MnBSn [P21/m, no. 11] / DFT-HSE06 / volume of the unit cell (Z = 2) 76.67 Å³
AuY [Cmcm, no. 63] / DFT-r2SCAN / cell volume (Z = 4) 190.2 Å³